First-principles data

1. AuZn3 (space group Pm-3n): r²SCAN net magnetic moment 0.00 μB/formula unit
2. hexagonal manganese rhodium germanide Mn2RhGe2 (space group P-6m2, No. 187): r²SCAN net magnetic moment 0.00 μB/formula unit
3. orthorhombic yttrium aluminum sulfide YAlS3 (space group Ama2, No. 40): r²SCAN+rVV10 net magnetic moment 0.00 μB/formula unit
4. tetragonal Zr2Co intermetallic (space group I4/mcm, No. 140): r²SCAN net magnetic moment 0.00 μB/formula unit
5. Li3Ni3TeO8 (space group R-3m): r²SCAN (remark: another spin order may be lower) net magnetic moment 5.00 μB/formula unit
6. monoclinic ScIr2Co intermetallic (space group C2/m, No. 12): LDA (remark: another spin order may be lower) net magnetic moment 0.61 μB/formula unit
7. orthorhombic FeMn2Co3Pt4 intermetallic (space group Amm2, No. 38): r²SCAN (remark: another spin order may be lower) net magnetic moment 17.67 μB/formula unit
8. orthorhombic cobalt nickel germanide CoNi2Ge2 (space group Pmn2_1, No. 31): r²SCAN net magnetic moment 0.00 μB/formula unit
9. orthorhombic La3Ag4Al4 intermetallic (space group Immm, No. 71): r²SCAN net magnetic moment 0.00 μB/formula unit
10. hexagonal sodium gold telluride NaAuTe (space group P6_3/mmc, No. 194): HSEsol net magnetic moment 0.00 μB/formula unit
11. rhombohedral ErPt6Ga3 intermetallic (space group R-3c, No. 167): r²SCAN (remark: 4f moments left out) net magnetic moment 0.00 μB/formula unit
12. cubic Ru2FeSn intermetallic (space group Fm-3m, No. 225): r²SCAN net magnetic moment 4.35 μB/formula unit